Y3Rh2PdSn3 (space group P-62m)
functional: r2SCAN meta-GGA
elastic constant C11: 179 GPa
elastic constant C12: 63.0 GPa
elastic constant C13: 97.6 GPa
elastic constant C33: 123 GPa
elastic constant C44: 60.6 GPa

ScY7O12 (space group C2/c, monoclinic)
functional: r2SCAN meta-GGA
elastic constant C11: 248 GPa
elastic constant C12: 113 GPa
elastic constant C13: 95.1 GPa
elastic constant C22: 227 GPa
elastic constant C23: 112 GPa
elastic constant C33: 242 GPa

brannerite-type ZnV2O6 (space group C2/m)
functional: r2SCAN meta-GGA
elastic constant C46: -9.4 GPa

AlAuCu (space group I4mm, tetragonal)
functional: r2SCAN meta-GGA
elastic constant C11: 159 GPa
elastic constant C12: 142 GPa
elastic constant C13: 127 GPa
elastic constant C33: 245 GPa
elastic constant C44: 76.9 GPa
elastic constant C66: 57.6 GPa

NbTa4Ti2 (space group P-1, triclinic)
functional: r2SCAN meta-GGA
elastic constant C24: -4.0 GPa
elastic constant C25: -3.6 GPa
elastic constant C26: 0.5 GPa
elastic constant C34: 8.9 GPa
elastic constant C35: 2.0 GPa
elastic constant C36: -1.5 GPa

Al3MnY2 (space group R-3m, rhombohedral)
functional: r2SCAN meta-GGA
elastic constant C11: 162 GPa
elastic constant C12: 36.2 GPa
elastic constant C13: 38.5 GPa
elastic constant C33: 161 GPa
elastic constant C44: 59.9 GPa
elastic constant C14: -3.2 GPa

Ca2PdAl3 (space group R-3m)
functional: r2SCAN meta-GGA
elastic constant C11: 137 GPa
elastic constant C12: 40.3 GPa
elastic constant C13: 38.2 GPa
elastic constant C33: 149 GPa
elastic constant C44: 50.0 GPa
elastic constant C14: 6.5 GPa

CoNbTa (space group Fmmm, orthorhombic)
functional: r2SCAN meta-GGA
elastic constant C11: 370 GPa
elastic constant C12: 165 GPa
elastic constant C13: 131 GPa
elastic constant C22: 299 GPa
elastic constant C23: 220 GPa
elastic constant C33: 311 GPa

W2Y2C3 (space group C2/m, monoclinic)
functional: r2SCAN meta-GGA
elastic constant C11: 312 GPa
elastic constant C12: 113 GPa
elastic constant C13: 134 GPa
elastic constant C22: 299 GPa
elastic constant C23: 67.5 GPa
elastic constant C33: 411 GPa

Ca3CuAl3Sn2 (space group P-62m)
functional: r2SCAN meta-GGA
elastic constant C11: 102 GPa
elastic constant C12: 36.8 GPa
elastic constant C13: 29.8 GPa
elastic constant C33: 116 GPa
elastic constant C44: 54.6 GPa

AgInS2 (silver indium sulfide) (space group Pna21, orthorhombic)
functional: r2SCAN meta-GGA
elastic constant C11: 77.2 GPa
elastic constant C12: 49.8 GPa
elastic constant C13: 44.4 GPa
elastic constant C22: 77.0 GPa
elastic constant C23: 45.1 GPa
elastic constant C33: 92.7 GPa

ordered Mg0.5Hg0.5Se (space group Cm, monoclinic)
functional: r²SCAN+rVV10
elastic constant C44: 12.4 GPa
elastic constant C55: 33.7 GPa
elastic constant C66: 15.4 GPa
elastic constant C15: 20.3 GPa
elastic constant C25: -0.1 GPa
elastic constant C35: 33.1 GPa

C7H8MnN4O3 (space group P-1, triclinic)
functional: r²SCAN+rVV10
elastic constant C24: 5.1 GPa
elastic constant C25: 5.3 GPa
elastic constant C26: 1.6 GPa
elastic constant C34: 8.5 GPa
elastic constant C35: 18.8 GPa
elastic constant C36: 0.8 GPa

Pt5Ti3 (space group Ibam, orthorhombic)
functional: r2SCAN meta-GGA
elastic constant C44: 94.5 GPa
elastic constant C55: 91.2 GPa
elastic constant C66: 49.9 GPa

Cu5Ca (space group P6/mmm, hexagonal)
functional: r2SCAN meta-GGA
elastic constant C11: 148 GPa
elastic constant C12: 72.4 GPa
elastic constant C13: 76.9 GPa
elastic constant C33: 197 GPa
elastic constant C44: 45.0 GPa

Nb3Ge (niobium-germanium) (space group P42/n, tetragonal)
functional: r2SCAN meta-GGA
elastic constant C16: 6.5 GPa